Calculations on Ba4Ir2AlGa (space group No. 6) with HSE12s yield a unit cell volume of 298.7 Å³ and a number of formula units Z of 1.
Calculations on CsDyZnTe3 (space group No. 63) with PBE0 yield a unit cell volume of 889.4 Å³, a number of formula units Z of 4 and a volume per atom of 37.06 Å³.
With r2SCAN+rVV10, we obtain for Nb3S4 (space group No. 176) a unit cell volume of 269.6 Å³, a number of formula units Z of 2 and a volume per atom of 19.26 Å³.
With PBEsol, we obtain for ordered Ta0.5Nb0.5W3 (space group No. 123) (remark: doubtful: it relaxed to a cell whose proportions differ from the given one's by over 8%) a unit cell volume (8 atoms) of 128.5 Å³ and a volume per atom of 16.07 Å³.
With HSE06, we obtain for NaHSe (space group No. 11) a unit cell volume (Z = 2) of 118.1 Å³.
Calculations on Ba2Fe2OTe2F2 (space group No. 139) with r2SCAN yield a unit cell volume (18 atoms) of 384.8 Å³ and a volume per atom of 21.38 Å³.
Calculations on NbO (space group Pm-3m) with AM05 yield a unit cell volume (Z = 3) of 73.73 Å³.
Calculations on EuH3 (space group No. 225) with r2SCAN yield a unit cell volume (Z = 4) of 153.0 Å³.
With r2SCAN, we obtain for Mg4Ag11Be (space group Amm2) a unit cell volume (64 atoms) of 1089 Å³.
Calculations on GaAlBP3 (space group No. 156) with PBEsol yield a unit cell volume of 103.8 Å³ and a number of formula units Z of 1.
Calculations on SiGe (space group No. 164) with GFN1-xTB (tight binding) yield a unit cell volume of 184.7 Å³ and a number of formula units Z of 4.
Calculations on TiAl4 (space group I4/m) with PBEsol yield a unit cell volume (10 atoms) of 158.6 Å³.